Formula	Symmetry	System	Theory	Remark	Result
CdI2-type cobalt dioxide	-	-	r²SCAN+U+rVV10	-	O quadrupolar coupling magnitude 1.59 MHz; maximum oxygen nuclear quadrupole resonance (NQR) frequency 0.477 MHz
Lu₅ScBi₃Te₃	Cm	-	PET-OMAD-S (machine-learned potential)	-	maximum zone-centre vibrational frequency of the computational cell 181.2 cm-1
Cr₂S₃Se	P3m1	under biaxial strain of -0.5% in the (0001) plane	HSE12	-	theoretical lowest direct band-gap energy E_dir 0.962 eV
TaRhGa	P6̄2m	-	r2SCAN	-	D(EF) with spin-orbit interaction 0.49 per eV per atom
CaTa₄O₁₁	P6₃22	mobile holes (h⁺)	HSE06 with spin–orbit coupling	-	maximum power factor divided by relaxation time at 300 K 6.4 ×10¹⁰ W/(m K² s); maximum power factor divided by relaxation time at 600 K 15 ×10¹⁰ W/(m K² s); maximum power factor divided by relaxation time at 900 K 19 ×10¹⁰ W/(m K² s)
V2Mn3Ge2	R3m	-	r2SCAN	-	volume magnetization μ0M 0.66 T; spin polarization at the Fermi level -19 %
orthorhombic V₃B₄(001)/perovskite GdScO₃(001) stack	-	-	r²SCAN+rVV10 with HSE06 band edges	this method failed a lab check: a barrier's change between two metals on one substrate; 4f levels left out	n-type Schottky barrier height 2.53 eV; p-type Schottky barrier height 3.75 eV
sodium permanganate (NaMnO₄)	P2₁/c	neutral Na vacancy, 24 atoms per supercell	HSE06	doubtful	theoretical largest gap near EF 1.510 eV
Pd₅Si₂	C2/c	-	r2SCAN	-	intraband plasma frequency Ωp 3.9 eV; square root of the mean-square Fermi velocity 0.52 ×10⁶ m/s; sum of the spin-up and spin-down DOS at the Fermi energy 0.31 per eV per atom; electron-phonon coupling parameter λep 0.38; transport electron-phonon coupling constant 0.37; phonon energy at 50% of the integrated transport EPC strength λtr 9.1 meV
CaMg₂PAs	P3m1	-	PET-OMAD-S (machine-learned potential)	-	cell volume per atom 22.0 Å3/atom
Cr3Co	Pm-3n	-	MEAM (force field)	-	bulk elastic modulus 190 GPa
Ge5Te6	R-3m	-	r2SCAN	-	intraband plasma frequency Ωp 3.1 eV; square root of the mean-square Fermi velocity 0.41 ×10⁶ m/s; sum of the spin-up and spin-down DOS at the Fermi energy 0.62 per eV per atom; electron-phonon coupling parameter λep 0.89; transport electron-phonon coupling constant 0.89; phonon energy at 50% of the integrated transport EPC strength λtr 8.7 meV
SrMn₂P₂	I4/mmm	-	r2SCAN	-	specific heat at constant volume at 298 K 0.442 J g⁻¹ K⁻¹
C₄H₈Cl₂NpO₃	C2/c	-	r²SCAN+rVV10	-	Np 6d PDOS per atom integrated over occupied states 1.7; occupied Np 6d band centre relative to the VBM -3.53 eV; Np 5f PDOS per atom integrated over occupied states 3.8; occupied Np 5f band centre relative to the VBM -1.83 eV; H 1s PDOS per atom integrated over occupied states 0.7; occupied H 1s band centre relative to the VBM -4.56 eV
KTl₂SbI₆	R3	-	r²SCAN+rVV10	-	K 3p PDOS per atom integrated over occupied states 6.0; occupied K 3p band centre relative to the VBM -13.14 eV; Tl 6s PDOS per atom integrated over occupied states 2.0; occupied Tl 6s band centre relative to the VBM -3.90 eV; Tl 6p PDOS per atom integrated over occupied states 0.9; Sb 5s PDOS per atom integrated over occupied states 2.0
TaNb₂O₃	P4/mmm	-	r²SCAN, with independent particles	-	thin-film extinction coefficient (k) at λ = 193 nm 1.60; film n at 193 nm 1.71; thickness giving an optical density (OD) of 3 at a wavelength of 193 nm 67 nm
EuAl₂Cl₈	P2/c	151Eu Mössbauer effect	r²SCAN+rVV10	-	Eu isomer shift δ (vs. EuF₃) -14.9 mm/s; Eu Mössbauer quadrupole coupling constant e²qQ -2.95 mm/s; electric field gradient Vzz at Eu -2.34 ×10²¹ V/m²; EFG asymmetry parameter η at the Eu site 0.62
Ti₅WO₁₃	P1̄	-	HSE06	-	theoretical bandgap energy 3.54 eV
Pm-3m MgAu(110) on Im-3m W(110)	-	-	r²SCAN+rVV10	-	work of separation 3.50 J m-2; shortest nearest-neighbour distance across the interface 2.79 Å; contact potential difference V_CPD -0.78 eV
MnIrZnGa	F4̄3m	-	r2SCAN	-	Drude plasma energy ħΩ_p 6.21 eV; RMS Fermi velocity 8.23 ×10⁵ m/s; ρ0λ product 11.1 ×10⁻¹⁶ Ω m²; spin polarization of the current 42 %
Li₄MnPu₃Se₈	R3̄m	-	r2SCAN	-	Mn 3d PDOS per atom integrated over occupied states 5.3; occupied Mn 3d band centre relative to EF -3.26 eV; Pu 6d PDOS per atom integrated over occupied states 2.2; Pu 5f PDOS per atom integrated over occupied states 5.2; occupied Pu 5f band centre relative to EF -1.27 eV; Se 4p PDOS per atom integrated over occupied states 4.7
SrCoRuP₂	I4̄m2	-	r2SCAN	-	cell volume per atom 17.5 Å3/atom
CuCoCr₂Te₆	P4̄m2	-	r²SCAN+rVV10	-	cell volume per atom 24.4 Å3/atom
cubic antiperovskite Ca3GeO	Pm-3m	-0.75% uniaxial strain along [001]	HSE06	without LO-TO splitting	highest-frequency Γ mode without LO–TO splitting 352 cm-1
Ba₄Ir	I4₁/amd	-	r2SCAN	-	logarithmic volume derivative of the magnetic moment -1.31; bulk modulus of elasticity 13.9 GPa
UCo₄In	F4̄3m	-	PET-OMat-S (machine-learned potential)	-	ΔEf -0.09 eV/atom
Al₅P₄As	I4̄m2	at 4 gigapascals	DD-RSH-CAM	-	theoretical lowest direct band-gap energy E_dir 2.470 eV
Zr₄RhCu	Cmmm	-	r2SCAN	-	mean Bader basin volume V_Bader of Zr 17.6 Å3; mean Bader basin volume V_Bader of Rh 24.6 Å3; mean Bader basin volume V_Bader of Cu 18.6 Å3
Sr₂La₃Co₄FeO₁₅	R3m	-	r²SCAN+U	-	ΔEf -2.35 eV/atom
BaSrCu₃O₅	Amm2	under biaxial strain of -3% in the (001) plane	AM05	-	theoretical bandgap energy 0.00 eV
Tl₂CaTe₂	R3̄m	-	HSE06	-	theoretical bandgap energy 1.03 eV
Cu₂CdGeTe₂Se₂	C2	-	r²SCAN+rVV10	-	stiffness coefficient c46 -0.4 GPa